Calculated properties

| Crystal | Space group | Method | Unit cell volume [Å³] | Number of atoms in the cell |
|---|---|---|---|---|
| LuO2 | C2/m | DFT (PBEsol) | 143.4 | 12 |